Simulation summary

We ran hybrid DFT (HSE06) on Nb3GaN in Cmcm and found that its conventional cell volume (20 atoms) is 286.7 Å³.

When Tm2Pt6Ni2P in Amm2 is calculated with DFT (PBE), the unit cell volume is 368.3 Å³ and the number of atoms in the cell is 22.

We ran DFT (r2SCAN) on BaNiSn in P213 and found that its cell volume V is 333.8 Å³ and its number of formula units Z is 4.

We ran optPBE-vdW on Zr4AgCu in Cmmm and found that its unit cell volume (12 atoms) is 247.9 Å³.

We ran r2SCAN+rVV10 on Sr3Zn2As4 in C2/m and found that its unit cell volume is 442.3 Å³ and its number of atoms in the cell is 18.

When CaPd2P2 in I4/mmm is calculated with PET-OMat-S (machine-learned potential), the unit cell volume (Z = 2) is 169.8 Å³ and the volume per atom is 16.98 Å³.

We ran r2SCAN+U on LiCo3O5 in P-1 and found that its unit cell volume (18 atoms) is 163.6 Å³.

We ran PET-OMAD-S (machine-learned potential) on RhAuSn2 in P-3m1 and found that its unit cell volume is 81.14 Å³ and its number of atoms in the cell is 4.

When Zn4SSeTe2 in P-4m2 is calculated with PET-OMat-S (machine-learned potential), the conventional cell volume is 204.8 Å³, the number of formula units Z is 1 and the volume per atom is 25.60 Å³.

We ran DFT (PBEsol) on Hf4MoN2 in I4/mmm and found that its unit cell volume is 207.1 Å³ and its number of formula units Z is 2.

We ran EAM (force field) on Co7Cu in Fm-3m and found that its conventional cell volume is 359.4 Å³ and its number of formula units Z is 4.

We ran GFN1-xTB (tight binding) on Ga4AlN5 in I-4m2 and found that its unit cell volume is 255.9 Å³ and its number of atoms in the cell is 20.

When Cr3PtN in Pm-3m is calculated with hybrid DFT (HSE06) (remark: not the ground state; doubtful), the conventional cell volume is 54.52 Å³ and the number of atoms in the cell is 5.

We ran DFT (LDA) on 6R-lead diiodide and found that its cell volume V (hexagonal axes, 9 atoms) is 354.4 Å³.

When AgC2N3 (silver(I) dicyanamide) in P3121 is calculated with r2SCAN+rVV10, the unit cell volume (18 atoms) is 240.3 Å³.

When FeNiAl2 in R-3m is calculated with DFT (r2SCAN), the conventional cell volume (hexagonal axes, Z = 6) is 283.4 Å³.

When Ti2AlSi3 in Amm2 is calculated with DFT (r2SCAN), the unit cell volume is 174.4 Å³, the number of formula units Z is 2 and the volume per atom is 14.53 Å³.

We ran DFT (PBEsol) on HfRe in Pm-3m and found that its volume of the conventional unit cell (Z = 1) is 34.04 Å³.

We ran r2SCAN+rVV10 on Mg2Cd2Te3Se in Cmm2 and found that its unit-cell volume (16 atoms) is 514.6 Å³ and its volume per atom is 32.16 Å³.

We ran PET-OMat-S (machine-learned potential) on TiCoGe2 in Pmn21 and found that its volume of the unit cell is 115.7 Å³ and its number of formula units Z is 2.

When NaV3O7 in Pnma is calculated with r2SCANh, the unit cell volume (44 atoms) is 550.0 Å³.

When Pt5CuSi in P4/mmm is calculated with DFT (PBEsol), the volume of the unit cell is 103.3 Å³ and the number of formula units Z is 1.

We ran r2SCAN+U on Ba2Ti3O8 in C2/m and found that its unit cell volume (26 atoms) is 377.0 Å³.

We ran r2SCAN+rVV10 on Ba5PdI4 in C2/m and found that its unit-cell volume (Z = 2) is 833.2 Å³ and its volume per atom is 41.66 Å³.